First-principles data

formula & symmetry & case & theory & result \\
\hline
BaO$_{12}$Rh$_2$Se$_4$ & P2/c & - & r2SCAN & pressure coefficient of the band gap dE_g/dP 42.4 meV/GPa; calculated volume deformation potential of the band gap a$_V$ -2.53 eV; calculated volume deformation potential of the minimum direct band gap -0.95 eV; bulk modulus 59.6 GPa \\
Rh$_2$SiZr & Cmcm & - & phonons alone in PBEsol, at 300 K & electron mean free path at room temperature 4.8 nm \\
Cr3Rh4 & C2/m & - & r²SCAN with spin–orbit coupling & magnetocrystalline anisotropy coefficient 1.81 MJ/m³; anisotropy energy E$_{ani}$ 0.36 meV per magnetic atom; anisotropy field 18 T; κ (magnetic hardness) 6.03; theoretical (BH)_max 12 kJ/m³; μ₀M_spin 0.25 T \\
Ga$_2$Te$_3$ & Cc & - & HSE06 & n-type Fermi surface complexity factor N$_v$*K* from HSE06 2.7; HSE06 electron effective mass along the lightest direction 0.19 m_e; maximum eigenvalue of the electron effective mass tensor at the HSE06 level 0.75 m_e; HSE06 minimum direct CB1–CB2 splitting near the CBM 0.06 eV; assured electron complexity factor (HSE06) 2.7; assured electron density-of-states effective mass (HSE06) 0.63 m_e \\
F$_3$Ni & P2/m & - & r²SCAN+U+rVV10 & Curie point T$_c$ 6.2 K; magnetic transition temperature from mean-field theory (MFT) 16 K; Curie–Weiss temperature 16 K; width of the magnon spectrum 6.6 meV \\
BaNb$_2$O$_8$Ti & C2/m & - & r2SCAN & nearest-neighbour bond length d(Nb–O) 1.79 Å; nearest-neighbour bond length d(Ti–O) 1.91 Å; nearest-neighbour bond length d(Ba–O) 2.75 Å \\
Br$_6$K$_2$LaLi & P2$_1$/c & - & HSE06 & calculated bandgap 5.66 eV \\
TlCu2SnCl8 & P-1 & - & r²SCAN+rVV10 & electron effective mass along b 5.2 m_e \\
La6BiSb5 & C2/m & - & r²SCAN+rVV10 & avg. Bader charge (La) 1.59 e; avg. Bader charge (Bi) -1.52 e; avg. Bader charge (Sb) -1.61 e \\
NiSnF6 & R-3 & at 5 GPa & LDA+U & maximum spin magnetic moment on a single atom 1.833 μ_B \\
anti-CdCl2-type Cs$_2$O & - & - & r²SCAN+rVV10 & nearest-neighbour bond length d(Cs–O) 2.83 Å \\
Ga$_{0.5625}$In$_{0.4375}$As/Ga$_{0.1875}$In$_{0.8125}$P interface, pseudomorphic on InP(001) & - & - & HSE06 with spin–orbit coupling & ΔE$_c$ (Ga0.1875In0.8125P relative to Ga0.5625In0.4375As) 0.356 eV; ΔE$_v$ (Ga0.5625In0.4375As relative to Ga0.1875In0.8125P) 0.385 eV; calculated bandgap of Ga0.5625In0.4375As 0.627 eV; calculated bandgap of Ga0.1875In0.8125P 1.368 eV \\
La2Ni3AgSi4 & P-4m2 & neutral Ag interstitial, 30-atom cell & r2SCAN & electronic DOS in a window of about ±0.4 eV centered on the Fermi energy 0.420 states/eV per atom \\
CHfN$_3$Na & Cmme & - & HSE06 & calculated smallest direct gap 2.76 eV \\
CuNiSn$_2$ & P$\bar{3}$m1 & (10$\bar{1}$0) slab, 13.9 Å thick film & PBEsol & calculated bandgap 0.00 eV \\
Ba$_3$O$_{12}$SrW$_2$Zn$_2$ & R3m & - & r2SCAN & volume 13.2 A^3/atom \\